Compound, Space group, Method, Result
rhombohedral Ag4CaSb2, "R-3m, no. 166", OFR2, "unit cell volume (hexagonal axes, Z = 3) 454.4 Å³"
C1b RhMnSb, -, DFT-r2SCAN, unit cell volume (12 atoms) 227.1 Å³; volume per atom 18.92 Å³
β-TlB3O5, -, DFT-r2SCAN, unit cell volume 442.4 Å³; number of atoms in the cell 36
NiAs-type NbS, -, PET-OMat-S (machine-learned potential), unit cell volume 62.78 Å³; number of atoms in the cell 4; volume per atom 15.70 Å³
monoclinic HgBO2, "C2/c, no. 15", r2SCAN+rVV10, unit cell volume 470.7 Å³; number of atoms in the cell 32
trigonal Cd6S5Te, "P3m1, no. 156", DFT-PBEsol, unit cell volume 314.8 Å³; number of atoms in the cell 12
tetragonal Rh3WTi2, "P4/mmm, no. 123", DFT-HSE06, unit cell volume (Z = 1) 86.93 Å³
orthorhombic Al2Rh4NbTi, "Pmm2, no. 25", DFT-PBEsol, unit cell volume 115.6 Å³; number of atoms in the cell 8